Computed values

Formula  Symmetry  Case  Theory  Remark  Result
LiRuF$_{6}$  P312, No. 149  biaxially strained by +2.4% in the (0001) plane, cell otherwise fixed  r2SCAN meta-GGA  -  computed band-gap energy 1.88 eV
KCa2(HPO4)(H2PO4)3·2H2O  P1  -  r2SCAN meta-GGA  -  cell volume per atom 10.6 Å3/atom
Tl2CdMnF6  #225  -  r2SCAN+U  -  T$_{N}$ 3.7 K; MFA critical temperature T$_{c}$ 9.5 K; Weiss constant θ -26 K; spin-wave bandwidth 1.9 meV; spin-wave velocity along the fastest direction 1.2 km/s; magnon velocity (minimum) 0.25 km/s
La$_{2}$CuMnO$_{5}$  P$\bar{6}$m2, No. 187  -  r2SCAN+U  the magnetic order is undecided  maximum atomic magnetic moment μ$_{max}$ 3.31 μB; magnetisation μ$_{0M}$ 0.32 T; spin polarization ratio at the Fermi energy (absolute value) 97 %; magnetic energy difference ΔE = E$_{other}$ − E$_{FM}$ (lowest-energy other order) 0.0 meV per magnetic atom